{"formula": "Sr2YRhO6", "sg": "P21/c", "case": "(10-1) surface, ending in O over O and O", "xc": "DFT (r2SCAN)", "work function Φ [eV]": 5.06}
{"formula": "Hf3N4Sc2", "sg": "P-3m1", "case": "(10-13) facet, HfN termination above ScN", "xc": "DFT (r2SCAN)", "work function Φ [eV]": 2.90}